| Compound | Symmetry | Functional | Result |
|---|---|---|---|
| orthorhombic VOBr2 | Imm2, orthorhombic | r2SCAN+rVV10 | volume of the unit cell 169.1 Å³; number of formula units Z 2; volume per atom 21.14 Å³ |
| SrB2C2 | I4/mcm | r2SCAN+rVV10 | volume of the unit cell 235.8 Å³; number of formula units Z 4 |
| LaSeO3F | P21/m | SevenNet-l3i5+D3(BJ) (machine-learned potential) | volume of the unit cell 230.7 Å³; number of atoms in the cell 12; volume per atom 19.22 Å³ |
| rhombohedral Li3Cu7P4 | R3m, rhombohedral | DFT (r2SCAN) | volume of the unit cell (hexagonal axes, 42 atoms) 538.0 Å³ |